| compound | space group | functional | result |
|---|---|---|---|
| tetragonal Sr2TiSnO6 | #87 | SevenNet-0 (machine-learned potential) | unit-cell volume 259.6 Å³; number of formula units Z 2 |
| rock-salt ScN | - | LDA | volume of the unit cell (8 atoms) 86.84 Å³; volume per atom 10.86 Å³ |